Simulation summary

With r²SCAN, we obtain for intermetallic Fe2RhPd5 (space group Pbam) a cell volume V of 228.2 Å³ and a number of formula units Z of 2.